Compound	Space group	System	Functional	Film n at 193 nm	k_film(193 nm)
SrPbLuTaO6	P21, No. 4	gap: HSE06, wavelength: 193, period: 100, width: 30, height: 150	r2SCAN with the gap of HSE06, with independent particles	2.68	1.34
chalcopyrite MgSiP2	I-42d	gap: G0W0, wavelength: 193, period: 100, width: 30, height: 150	r2SCAN with the gap of G0W0 from r2SCAN, with independent particles	2.39	2.64